Zr2Zn in I4/mcm by DFT (r2SCAN) → energy above the ground-state hull 5 meV per atom, cohesive energy of the solid 4.49 eV per atom, total density of states (TDOS) at E_F 0.77 per eV per atom, band value of the electronic specific heat coefficient 5.43 mJ/(mol K²), D_calc 6.87 g/cm3
RhIr2Zn8 in Immm by DFT (r2SCAN) → energy above the ground-state hull 49 meV per atom, cohesive energy of the solid 3.14 eV per atom, total density of states (TDOS) at E_F 0.28 per eV per atom, band value of the electronic specific heat coefficient 7.3 mJ/(mol K²), D_calc 10.8 g/cm3, formation enthalpy with spin-orbit coupling -0.269 eV per atom
La2Pd3Ge in R-3m by PBEsol+DMFT → electronic specific-heat coefficient γ 8.178 mJ/(mol K²)
Cs4(O2)3 (caesium sesquioxide) in P1, triclinic by DFT (r2SCAN) → energy above the ground-state hull 0.0 meV per atom, cohesive energy of the solid 3.01 eV per atom, total density of states (TDOS) at E_F 0.74 per eV per atom, band value of the electronic specific heat coefficient 17.4 mJ/(mol K²), D_calc 4.47 g/cm3 [experiment: Cs4(O2)3 (cubic D7_3, I-43d): density 4.25 g/cm³]
glassy Fe-Co-B (24 at.% Co and 11 at.% B, balance Fe) by DFT (r2SCAN) (remark: a learned potential made the glass) → lattice vibrational entropy at 300 K 3.22 k_B per atom, zero-point vibrational energy (ZPVE) 43.4 meV per atom
MgZrB2O6 in R-3, rhombohedral by r2SCAN, harmonic → upper-to-lower edge frequency ratio of the lowest phonon band gap (r2SCAN, 1 if no gap) 1.25, zero-point vibrational energy (ZPVE) from the r2SCAN meta-GGA 99.8 meV per atom, r2SCAN vibrational entropy at 298 K 136 J/(mol K)
AlRh2CaSi in I4mm, tetragonal, at 5 GPa by PBEsol+DMFT → electronic specific-heat coefficient γ 4.685 mJ/(mol K²)
AgWNbTi in Pmmm, orthorhombic, constrained to the TiNbWRu lattice by PBEsol+DMFT → electronic specific-heat coefficient γ 8.528 mJ/(mol K²)
AlRu2Y6 in Immm, orthorhombic by DFT (r2SCAN) → energy above the ground-state hull 22 meV per atom, cohesive energy of the solid 4.89 eV per atom, total density of states (TDOS) at E_F 0.86 per eV per atom, band value of the electronic specific heat coefficient 18.18 mJ/(mol K²), D_calc 5.50 g/cm3
Fe5C2 in C2/c by PBEsol+DMFT → electronic specific-heat coefficient γ 56.770 mJ/(mol K²)
SnGa3Pd4La2 in P-4m2, tetragonal by DFT (r2SCAN) → energy above the ground-state hull 9 meV per atom, cohesive energy of the solid 4.47 eV per atom, total density of states (TDOS) at E_F 0.57 per eV per atom, band value of the electronic specific heat coefficient 13.5 mJ/(mol K²), D_calc 8.40 g/cm3, formation enthalpy with spin-orbit coupling -0.861 eV per atom
PdNi4La2Ge3 in P-4m2, tetragonal by DFT (r2SCAN) → energy above the ground-state hull 38 meV per atom, cohesive energy of the solid 4.85 eV per atom, total density of states (TDOS) at E_F 0.73 per eV per atom, band value of the electronic specific heat coefficient 17.3 mJ/(mol K²), D_calc 8.10 g/cm3
doubly substituted CuSn (Cu → Co at 1 of 10 Cu sites, Sn → In at 5 of 10 Sn sites) by DFT (r2SCAN) → relative volume change upon formation from the pure elements -4.09 %, enthalpy of formation -0.0145 eV/atom, ΔE vs. competing phases 0.023 eV/atom
Mn2Si(P2O7)2 in C2/c by r2SCAN+U → vibrational contribution to the entropy at 50 K 23 J/(mol K), vibrational contribution to the entropy at 100 K 86 J/(mol K), vibrational contribution to the entropy at 200 K 223 J/(mol K), vibrational contribution to the entropy at 298 K 340 J/(mol K), vibrational contribution to the entropy at 600 K 613 J/(mol K), vibrational contribution to the entropy at 1000 K 853 J/(mol K)
SnPd4Sr2Si3 in P-4m2, tetragonal by DFT (r2SCAN) → energy above the ground-state hull 45 meV per atom, cohesive energy of the solid 4.44 eV per atom, total density of states (TDOS) at E_F 0.44 per eV per atom, band value of the electronic specific heat coefficient 10.3 mJ/(mol K²), D_calc 6.81 g/cm3, formation enthalpy with spin-orbit coupling -0.715 eV per atom
FeSi-type osmium monosilicide (OsSi) by r2SCAN, quasi-harmonic to first order, at constant pressure, with the electrons' part, if any → C_P (r²SCAN, T = 300 K) 43.2 J/(mol K)
ZnRu5Sc2B2 in P4/mbm, tetragonal by DFT (r2SCAN) → energy above the ground-state hull 20 meV per atom, cohesive energy of the solid 5.84 eV per atom, total density of states (TDOS) at E_F 0.84 per eV per atom, band value of the electronic specific heat coefficient 19.8 mJ/(mol K²), D_calc 8.69 g/cm3
ordered Ga0.5Al0.5Sb in R3m, rhombohedral by DFT (PBEsol) → entropy at 298.15 K 73.06 J/(mol K)
GeSi2C3 in Cmc21 by r2SCAN+rVV10, harmonic, at constant volume → lattice specific heat at 298 K in the harmonic approximation (r2SCAN) 85.2 J/(mol K)
Ru8V in I4/mmm, tetragonal, constrained to the VNi8 lattice by PBEsol+DMFT → electronic specific-heat coefficient γ 20.790 mJ/(mol K²)
La2Pd3Ga4Al in P-4m2 by DFT (r2SCAN) → energy above the ground-state hull 47 meV per atom, cohesive energy of the solid 4.33 eV per atom, total density of states (TDOS) at E_F 0.53 per eV per atom, band value of the electronic specific heat coefficient 12.6 mJ/(mol K²), D_calc 7.58 g/cm3
ordered Mg0.5Zn0.5O in R-3m, rhombohedral by DFT (r2SCAN) → Cv (T = 50 K) 3.6 J/(mol K), Cv (T = 100 K) 14.0 J/(mol K), Cv (T = 200 K) 31.4 J/(mol K), Cv (T = 298 K) 39.6 J/(mol K), Cv (T = 600 K) 47.0 J/(mol K), Cv (T = 1000 K) 48.8 J/(mol K)
Ni2CoGe in P4/mmm, tetragonal, constrained to the CoNi2Sn lattice by PBEsol+DMFT → electronic specific-heat coefficient γ 61.64 mJ/(mol K²)
V5S4 in I4/m by PBEsol+DMFT → electronic specific-heat coefficient γ 18.837 mJ/(mol K²)
SnNbZr in I4/mmm, tetragonal, (110) biaxial strain, ε = +1% by PBEsol+DMFT → electronic specific-heat coefficient γ 4.416 mJ/(mol K²)
ordered Zr0.5Ti0.5N in Pmmn, orthorhombic by PBEsol+DMFT → electronic specific-heat coefficient γ 2.012 mJ/(mol K²)
Zr6In5Al in Immm by DFT (r2SCAN) → energy above the ground-state hull 16 meV per atom, cohesive energy of the solid 4.58 eV per atom, total density of states (TDOS) at E_F 0.56 per eV per atom, band value of the electronic specific heat coefficient 15.8 mJ/(mol K²), D_calc 7.39 g/cm3
Bi4CrS7 in C2/m by DFT (r2SCAN) → energy above the ground-state hull 55 meV per atom, cohesive energy of the solid 3.27 eV per atom, total density of states (TDOS) at E_F 0.03 per eV per atom, band value of the electronic specific heat coefficient 0.8 mJ/(mol K²), D_calc 6.27 g/cm3, formation enthalpy with spin-orbit coupling -0.390 eV per atom
Cu4NaSb2 in R-3m, rhombohedral by DFT (r2SCAN) → energy above the ground-state hull 10 meV per atom, cohesive energy of the solid 3.23 eV per atom, total density of states (TDOS) at E_F 0.24 per eV per atom, band value of the electronic specific heat coefficient 3.92 mJ/(mol K²), D_calc 6.55 g/cm3, formation enthalpy with spin-orbit coupling -0.123 eV per atom
CdAs2 (cadmium diarsenide) in I4122, tetragonal by r2SCAN+rVV10 → Cv (T = 50 K) 29.1 J/(mol K), Cv (T = 100 K) 51.9 J/(mol K), Cv (T = 200 K) 67.2 J/(mol K), Cv (T = 298 K) 71.1 J/(mol K), Cv (T = 600 K) 73.8 J/(mol K), Cv (T = 1000 K) 74.4 J/(mol K)
LuOF (lutetium oxyfluoride) in Pnma, orthorhombic by DFT (PBEsol) → lowest ω_opt(Γ) (< 0 if imaginary) 60.47 cm^-1, linear CTE α_avg (300 K) 8.164 ppm/K, thermodynamic Grüneisen parameter γ_th at 300 K 1.121, heat capacity C_p at 300 K 62.61 J/(mol K), entropy at 298.15 K 68.61 J/(mol K)
Zr6OS in R-3, rhombohedral by DFT (r2SCAN) → energy above the ground-state hull 56 meV per atom, cohesive energy of the solid 6.17 eV per atom, total density of states (TDOS) at E_F 0.45 per eV per atom, band value of the electronic specific heat coefficient 8.56 mJ/(mol K²), D_calc 6.22 g/cm3